Calculated properties

Formula	Symmetry	Theory	Remark	Result
FrCsAg2Te2	P-3m1	r2SCAN+SOC	-	cell volume V 230.6 Å³; number of atoms in the cell 6
Pb6HgZnSe8	P2/m	MACE-MPA-0 (machine-learned potential)	-	cell volume V 482.8 Å³; number of atoms in the cell 16
Mg2CdZnO4	Pm	PBEsol	-	cell volume V 103.2 Å³; number of atoms in the cell 8; volume per atom 12.89 Å³
Li3Al	Fm-3m	PBEsol	-	cell volume V (16 atoms) 264.7 Å³; volume per atom 16.55 Å³
Rb2PdPtO4	Amm2	r2SCAN	-	cell volume V 344.2 Å³; number of formula units Z 2; volume per atom 21.51 Å³
CsPbBr2Cl	P4/mmm	PBE	-	cell volume V (Z = 1) 206.9 Å³; volume per atom 41.37 Å³
Sr2OsO6	P4_2/mnm	r2SCAN	-	cell volume V (Z = 2) 282.6 Å³; volume per atom 15.70 Å³
silver metaborate (AgBO2)	I-4m2	r2SCAN	-	cell volume V (8 atoms) 78.16 Å³; volume per atom 9.770 Å³
Cs2Ce2Te5	Cmce	r2SCAN+rVV10	-	cell volume V 1368 Å³; number of formula units Z 4; volume per atom 38.00 Å³
PbMn2O6	P-31m	SOGGA	not the ground state	cell volume V 96.50 Å³; number of formula units Z 1; volume per atom 10.72 Å³
Sn3Si2GeO12	P2	SevenNet-0 (machine-learned potential)	-	cell volume V (Z = 1) 301.3 Å³
CuMnCrO4	Imma	r2SCAN+U	-	cell volume V (28 atoms) 288.4 Å³